Computed values

crystal & symmetry & functional & remark & magnetic moment [μB per formula unit] \\
\hline
MnAl7Nb8O31F & Pm & r²SCAN & the magnetic order is undecided & 5.00 \\
BeMgCl$_{4}$ & Cmcm & r2SCAN+rVV10 & - & 0.00 \\
Mn$_{3}$Tl$_{4}$Cl$_{12}$ & I4/mmm & r²SCAN & - & 0.00 \\
MgAu2HfO4 & P2/c & r²SCAN & - & 0.00 \\
BeIBr & Pmm2 & rev-vdW-DF2 & - & 0.00 \\
PtPdNi2 & R-3m & HSE & another spin order may be lower & 2.31 \\
Au$_{18}$Mg$_{16}$La$_{6}$Ba$_{7}$Te$_{13}$ & P4/mmm & GGA-PBEsol & - & 0.00 \\